Calculated properties

Task: estimate the r²SCAN result for K2AlF5 (P4/mmm).
Answer: basal-plane hole effective mass 5.5 m₀

Q: What does r2SCAN+rVV10 give for Cs3NbOS3 (R3m)?
A: The basal-plane hole effective mass is 1.7 m₀ and the m_h* (∥ c) is 4.2 m₀.